{"formula": "CsRa₂Ni₂F₉", "sg": "R3m, no. 160", "xc": "r2SCAN+U", "magnetic moment per atom [Bohr magnetons per atom]": 0.00}
{"formula": "Sr₂Fe₄GeP₃", "sg": "Amm2, no. 38", "xc": "r²SCAN", "magnetic moment per atom [Bohr magnetons per atom]": 0.00}
{"formula": "EuOH", "sg": "R-3m", "case": "-4.5% biaxial strain in the (0001) plane, other dimensions held", "xc": "PBEsol", "magnetic moment per atom [Bohr magnetons per atom]": 2.00}
{"formula": "Nb2FeIr3", "sg": "Cmmm", "xc": "r2SCAN+rVV10", "magnetic moment per atom [Bohr magnetons per atom]": 0.21}
{"formula": "ReSi", "sg": "P213", "xc": "PBEsol", "magnetic moment per atom [Bohr magnetons per atom]": 0.00}
{"formula": "CdLa2MnO6", "sg": "R-3", "xc": "mBEEF", "magnetic moment per atom [Bohr magnetons per atom]": 0.30}
{"formula": "Sb₂TeI", "sg": "R3̄m, no. 166", "xc": "r2SCAN+rVV10", "magnetic moment per atom [Bohr magnetons per atom]": 0.00}
{"formula": "Mn₇In₂O₆", "sg": "C2/m, no. 12", "xc": "r²SCAN", "magnetic moment per atom [Bohr magnetons per atom]": 2.07}
{"formula": "Sb₂Te₂S", "sg": "R3̄m, no. 166", "xc": "HSE06+D3", "magnetic moment per atom [Bohr magnetons per atom]": 0.00}
{"formula": "CoPt₂Pd", "sg": "R3̄m, no. 166", "case": "(112̄0)-oriented surface, 6.8 Å film", "xc": "HSE06", "magnetic moment per atom [Bohr magnetons per atom]": 0.84}
{"formula": "MnTe2", "sg": "Cmce", "xc": "v2-sregTM", "magnetic moment per atom [Bohr magnetons per atom]": 1.01}
{"formula": "NiBTe₃", "sg": "Pnnm, no. 58", "xc": "r2SCAN+rVV10", "magnetic moment per atom [Bohr magnetons per atom]": 0.00}
{"formula": "BaSc₂ZrO₆", "sg": "C2/m, no. 12", "xc": "r²SCAN", "magnetic moment per atom [Bohr magnetons per atom]": 0.00}
{"formula": "Ba4Sr3Mg2", "sg": "C2/m", "xc": "r²SCAN", "magnetic moment per atom [Bohr magnetons per atom]": 0.00}
{"formula": "Mg₃₀MnNbO₃₂", "sg": "P4/mmm, no. 123", "xc": "r2SCAN+U", "magnetic moment per atom [Bohr magnetons per atom]": 0.03}
{"formula": "MnFeF5·2H2O", "sg": "Imma", "xc": "r2SCAN+U", "magnetic moment per atom [Bohr magnetons per atom]": 0.00, "observed": "saturation moment per atom = 0.192 μB (powder, spontaneous moment, low temperature, magnetization)"}